DFT results

| crystal | symmetry | case | theory | result |
|---|---|---|---|---|
| AgMg2InTe4 | I-42m | Zn on In's site | r2SCAN+rVV10 with HSE06 band edges | transition level ε(0/-1) measured from the VBM 0.15 eV; transition level ε(0/-1) measured down from the CBM 1.91 eV |
| NaBiHgF₆ | P3 | - | r²SCAN | ab-plane hole mass 2.6 m_0; m_h* along c 1.9 m_0 |